We ran r²SCAN on ZrFe6Ga6 [Immm, #71] and found that its mean Bader charge on zirconium atoms is 1.53 e, its mean Bader charge on iron atoms is -0.06 e and its mean Bader charge on gallium atoms is -0.19 e.
We ran r2SCAN+SOC on the Pt3Sn4 (001) surface [C2/m, #12] (10.8-Å-thick slab) and found that its E_vac − E_F is 4.60 eV.
When MgGa2TeO6 [C2/c, #15] is calculated with r²SCAN, the vibrational free energy at 50 K is 69 meV per atom, the vibrational free energy at 100 K is 67 meV per atom, the vibrational free energy at 200 K is 59 meV per atom, the vibrational free energy at 298 K is 43 meV per atom, the vibrational free energy at 600 K is -41 meV per atom and the vibrational free energy at 1000 K is -207 meV per atom.
When Ti5InSb2 [I4/mcm] is calculated with r²SCAN, the density is 6.65 g cm⁻³, the decomposition energy ΔE_d (compound minus competing phases) is -7 meV per atom, the E_coh per atom is 4.33 eV/atom and the density of states at the Fermi energy is 0.68 per eV per atom.
We ran r2SCAN+rVV10 on SrYCuTe3 [Cmcm, #63] and found that its B/G ratio is 3.42, its speed of sound (longitudinal) is 3.21 km/s, its transverse elastic wave velocity v_t is 1.47 km/s, its Debye sound velocity v_D is 1.66 km/s, its θ_Debye is 160 K and its κ_ph,min is 0.36 W/(m·K).
We ran r²SCAN on Mg4AlSn [P4/mmm, #123] and found that its bulk modulus B is 43 GPa.
When MoPd4Au [Pmmm, #47] is calculated with r²SCAN, the ε_1 at 633 nm is -8.8 and the imaginary part of the dielectric function at 633 nm is 36.
We ran HSE06 on Mg on Cu's site in Cu6SnWSe8 [F-43m] (remark: further charges may be stable) and found that its E(0/+) - E_VBM is 0.87 eV and its E_CBM - E(0/+) is 0.18 eV.